Calculated properties

compound, symmetry, system, method, remark, result
C12H16Br2N4NiO4, P21/c, -, DFT-HSE06, -, computed VBM–CBM gap 3.94 eV
Bi2InO5, Pnma, -, DFT-HSE06, -, computed VBM–CBM gap 0.00 eV
AlFeNbRu, F-43m, -, DFT-r2SCAN, -, centroid of the Nb-projected phonon DOS 211 cm⁻¹; centroid of the Fe-projected phonon DOS 230 cm⁻¹; centroid of the Ru-projected phonon DOS 204 cm⁻¹; centroid of the Al-projected phonon DOS 316 cm⁻¹
wurtzite beryllium monoxide, -, "migration of the In_Be–V_Be pair, charge state -1", CCSD(T) embedded in RPA+, this method missed its lab check, migration energy within the (0 0 1) plane 2.17 eV
Mo3Nb4W(001) surface, P4/mmm, "outermost layer Nb, subsurface Mo, Nb, Mo, Nb and W", DFT-r2SCAN, -, work function 3.79 eV
Cu2Se3Ti, Pmmn, "temperature: 600, bands: hse06, carriers: holes, doping: 19", "AMSET without the carriers' screening of phonons (r2SCAN's bands fitted to HSE06's, with spin-orbit coupling)", -, AMSET hole drift mobility at T = 600 K 29 cm²/(V s); AMSET hole mobility along the second-best axis at 600 K 5 cm²/(V s); relative contribution of polar optical phonons to hole scattering in the pure crystal at 600 K 82 %; intrinsic hole–polar-phonon scattering rate at 600 K 56.2 per ps; hole mobility at p = 10¹⁹ cm⁻³ and 600 K (AMSET) 17 cm²/(V s); AMSET electrical conductivity at 600 K for a hole concentration of 10¹⁹ cm⁻³ 28 S/cm
lacunar spinel GaSe8Ta4, -, -, DFT-r2SCAN, -, real relative permittivity (n² − k²) at 633 nm 11; imaginary part of the dielectric constant at a wavelength of 633 nm 9.1
B10Nd2Ni, Pbam, -, DFT-r2SCAN, -, bare Drude plasma energy 3.15 eV; smallest eigenvalue of the unscreened plasma frequency tensor 2.64 eV; position of the lowest plasmon resonance 18.95 eV; α_s (opaque sample) 54 %; visible light transmittance of a 10 nm film 35 %; hyperbolic window width 0.00 eV